DFT results

PET-OMAD-S (machine-learned potential) predicts that Al2B2GaInSb6 in C2, No. 5 has a unit-cell volume of 616.5 Å³ and a number of formula units Z of 2.

MACE-MPA-0 (machine-learned potential) predicts that Mn2Pt2Ni5 in C2/m has a cell volume V (Z = 2) of 229.1 Å³.

GGA-PBEsol gives Cu4Mo in I4/m, No. 87 a volume of the unit cell of 122.3 Å³, a number of formula units Z of 2 and a volume per atom of 12.23 Å³.

r2SCAN+rVV10 gives MgMo2O6 in P4_2/mnm, No. 136 a unit cell volume of 194.2 Å³, a number of atoms in the cell of 18 and a volume per atom of 10.79 Å³.

GGA-PBEsol gives Ge2K2PbSe4 in C2/m, No. 12 a volume of the unit cell of 493.1 Å³ and a number of formula units Z of 2.

r²SCAN predicts that Ge2I6LiRb in R3, No. 146 has a volume of the unit cell (hexagonal axes, 30 atoms) of 1234 Å³.

r²SCAN gives GaGe3Ir3Pt in Pm, No. 6 a unit cell volume of 127.0 Å³ and a number of atoms in the cell of 8.

GGA-PBEsol predicts that Al2CoNi in P4/mmm, No. 123 has a cell volume V of 46.09 Å³ and a number of formula units Z of 1.